Simulation summary

With r2SCAN meta-GGA, we obtain for O4 Se3 Yb4 [C2/m, monoclinic] a magnetisation of 0.21 T and a spin polarisation at Fermi level of -91 %. With r2SCAN with spin–orbit coupling, we obtain for negative charge carriers (e⁻) in Ag1 Ba1 La1 Se1 Te2 [Cmcm, orthorhombic] a Seebeck coefficient at 300 K (doping 1e+18 per cm³) of -434 μV/K, a Seebeck coefficient at 300 K (doping 1e+19 per cm³) of -242 μV/K, a Seebeck coefficient at 300 K (doping 1e+20 per cm³) of -86 μV/K and a Seebeck coefficient at 300 K (doping 1e+21 per cm³) of -23 μV/K. With r2SCAN+rVV10, we obtain for AgHgTeI [R3m] an electron mass (in the ab plane) of 0.035 m_e and an electron mass (along c) of 0.13 m_e. With r2SCAN meta-GGA, we obtain for Au3 Ga3 Pd1 [C2/m, monoclinic] an electrons per atom (filled shells, Pd 4d) of 9.3, a band centre from the Fermi level (filled shells, Pd 4d) of -3.63 eV, an electrons per atom (filled shells, Au 5d) of 9.6, a band centre from the Fermi level (filled shells, Au 5d) of -5.10 eV, an electrons per atom (filled shells, Ga 4s) of 1.3 and a band centre from the Fermi level (filled shells, Ga 4s) of -6.49 eV. Calculations on Ba1 F6 Sr1 V1 [P-31c, trigonal] with r2SCAN+U yield a site moments (V) of 2.28 μB. When GeSe (Pnma) is measured, the formation enthalpy is -50.3 kJ/mol, or -0.26066 eV/atom (298.15 K). With r2SCAN+rVV10, we obtain for GeSe [Imm2] an energy of formation of -0.14 eV per atom. With r2SCAN meta-GGA, we obtain for As1 Na3 O3 S1 [R3c, rhombohedral] a volume of 15.8 Å³ per atom. With r2SCAN meta-GGA, we obtain for Ca8Rh3Au2 [Cmmm] a states at Fermi level with spin-orbit coupling of 0.33 per eV per atom. With r2SCAN+U, we obtain for In1 O4 W1 [Cmmm, orthorhombic] (at a temperature of 600 K) a median speed (heat carriers along the worst direction) of 2.4 km/s and a median lifetime (heat carriers along the worst direction) of 7.1 ps. Calculations on MnB2 (manganese diboride) [Pmmn, orthorhombic] with r2SCAN with spin–orbit coupling yield a magnetic anisotropy energy of 0.021 meV per magnetic atom. With DFT (PBEsol), we obtain for Mo1 Nb6 Ru1 [Pmmm, orthorhombic] a volume of 16.6 Å³ per atom. With r2SCAN with spin–orbit coupling, we obtain for negative charge carriers (e⁻) in double perovskite Ba2LuNbO6 a highest power factor over relaxation time (300 K) of 35 ×10¹⁰ W/(m K² s), a highest power factor over relaxation time (600 K) of 71 ×10¹⁰ W/(m K² s) and a highest power factor over relaxation time (900 K) of 100 ×10¹⁰ W/(m K² s).